{"formula": "Hf1 Na2 Pb3 Se6", "sg": "C2/m", "xc": "r2SCAN+rVV10", "conventional cell volume [Å³]": 630.5, "number of formula units Z": 2}